Simulation summary

In<sub>3</sub>La<sub>10</sub>Sb<sub>3</sub> (P-62m, no. 189) | r²SCAN | volume of the conventional unit cell (Z = 1): 548.0 Å³ | volume per atom: 34.25 Å³
GaMn<sub>2</sub>Ta (Fm-3m, no. 225) | r²SCAN | volume of the conventional unit cell: 232.8 Å³ | number of atoms in the cell: 16
Nd<sub>3</sub>O<sub>7</sub>Ta (C222<sub>1</sub>, no. 20) | r²SCAN | volume of the conventional unit cell (Z = 4): 645.5 Å³
wurtzite BN | SCAN | volume of the conventional unit cell: 23.52 Å³ | number of atoms in the cell: 4
C18H16N2S4 (P-1) | rVV10 | volume of the conventional unit cell: 443.5 Å³ | number of atoms in the cell: 40
CsLiGa2S2Cl4 (P1) | HSE | volume of the conventional unit cell (10 atoms): 282.8 Å³
ThGeSe (I4/mmm) | PET-OMat-S (machine-learned potential) | volume of the conventional unit cell (Z = 4): 292.5 Å³
Ba<sub>2</sub>BiO<sub>6</sub>Sb (R-3, no. 148) | r²SCAN | volume of the conventional unit cell (hexagonal axes): 471.6 Å³ | number of formula units Z: 3
K<sub>2</sub>O<sub>4</sub>P (C2/m, no. 12) | r²SCAN | volume of the conventional unit cell (28 atoms): 438.2 Å³
BeCdSSe (Pmm2, no. 25) | BLYP | volume of the conventional unit cell: 88.99 Å³ | number of atoms in the cell: 4
CsCl-type CuZr | r²SCAN | volume of the conventional unit cell (Z = 1): 34.48 Å³
RhPdO2 (R-3m) | PET-OMat-S (machine-learned potential) | volume of the conventional unit cell (hexagonal axes, 12 atoms): 147.7 Å³
AsGa<sub>3</sub>Se<sub>3</sub> (Cm, no. 8) | r²SCAN+rVV10 | volume of the conventional unit cell: 337.3 Å³ | number of atoms in the cell: 14
L12 Fe3Ni (Pm-3m) | PET-OMat-S (machine-learned potential) | volume of the conventional unit cell: 41.77 Å³ | number of atoms in the cell: 4
Al<sub>3</sub>Co<sub>3</sub>Nb<sub>2</sub> (P-4m2, no. 115) | MACE-MPA-0 (machine-learned potential) | volume of the conventional unit cell: 110.8 Å³ | number of atoms in the cell: 8 | volume per atom: 13.85 Å³
Mg<sub>3</sub>S<sub>5</sub>SeZn<sub>3</sub> (P1, no. 1) | HSE | volume of the conventional unit cell (12 atoms): 261.6 Å³
MnPd<sub>5</sub> (P-62m, no. 189) | SevenNet-0 (machine-learned potential) (remark: not the ground state) | volume of the conventional unit cell (6 atoms): 91.96 Å³
Be<sub>6</sub>OS<sub>5</sub> (P31m, no. 157) | mBEEF | volume of the conventional unit cell: 154.5 Å³ | number of formula units Z: 1
FeVO3 (R3c) | GGA-PBEsol (remark: doubtful) | volume of the conventional unit cell (hexagonal axes, Z = 6): 290.1 Å³
Br<sub>6</sub>K<sub>2</sub>Si (I4/m, no. 87) | HSE | volume of the conventional unit cell: 567.8 Å³ | number of atoms in the cell: 18 | volume per atom: 31.54 Å³
La2RhPdGe4 (Amm2) | MACE-MPA-0 (machine-learned potential) | volume of the conventional unit cell (Z = 2): 340.8 Å³
BiSbO4 (Pnna) | HSE | volume of the conventional unit cell (24 atoms): 322.1 Å³
AlTi<sub>5</sub>W<sub>4</sub> (P4/mmm, no. 123) | r²SCAN+D3(BJ)-ATM | volume of the conventional unit cell: 158.0 Å³ | number of atoms in the cell: 10
BiAlO3 (Pcca) | HSE | volume of the conventional unit cell (Z = 4): 267.4 Å³
Cl<sub>6</sub>CoRb<sub>2</sub> (Fm-3m, no. 225) | r²SCAN+U | volume of the conventional unit cell (Z = 4): 948.6 Å³
SrRh2P2 (I4/mmm) | revPBE | volume of the conventional unit cell: 190.5 Å³ | number of atoms in the cell: 10
CsSc13Ti6Se10S22 (P2/m) | GGA-PBEsol | volume of the conventional unit cell: 1289 Å³ | number of formula units Z: 1
AlB<sub>3</sub>N<sub>4</sub> (Imm2, no. 44) | r²SCAN+D3(BJ)-ATM | volume of the conventional unit cell: 166.9 Å³ | number of atoms in the cell: 16 | volume per atom: 10.43 Å³
Ca5Ac2 (I4/mmm) | r²SCAN | volume of the conventional unit cell: 617.1 Å³ | number of formula units Z: 2
CSi (P3m1, no. 156) | Tersoff (force field) (remark: doubtful: it relaxed to a cell whose proportions differ from the given one's by over 8%) | volume of the conventional unit cell (12 atoms): 130.1 Å³ | volume per atom: 10.84 Å³
Rb3UTe4 (P2/c) | r²SCAN+rVV10 | volume of the conventional unit cell (16 atoms): 673.4 Å³ | volume per atom: 42.09 Å³
NbO<sub>8</sub>Zr<sub>3</sub> (Pmmm, no. 47) | SevenNet-l3i5 (machine-learned potential) | volume of the conventional unit cell (12 atoms): 134.9 Å³